Within r²SCAN, monoclinic Na2AmO3 in No. 15 is found to have a net magnetic moment of 0.83 μB/atom. Holes in hexagonal Ca3As2P in No. 189 was studied in r2SCAN with spin–orbit coupling (remark: The undoped crystal's own electrons and holes change the coefficient by 10 μV/K or more up to 10¹⁹ per cm³ at 300 K, up to 10²⁰ at 600 K and up to 10²⁰ at 900 K, and the second set's often at heavier doping and lower temperature too. Those values, of which some even have their sign reversed, hang on the gap, and on giving electrons and holes the same relaxation time. r2SCAN usually makes a gap too narrow. HSE06 gives these bands a gap of 0.37 eV), where its highest power factor over relaxation time (300 K) equals 4.1 ×10¹⁰ W/(m K² s), its highest power factor over relaxation time (600 K) equals 14 ×10¹⁰ W/(m K² s) and its highest power factor over relaxation time (900 K) equals 24 ×10¹⁰ W/(m K² s). Within r²SCAN, hexagonal CaAu3 in No. 194 is found to have a volume of 19.8 Å³/atom. trigonal EuGaTeO6 in No. 163 was studied in HSE, where its calculated least direct gap equals 3.29 eV.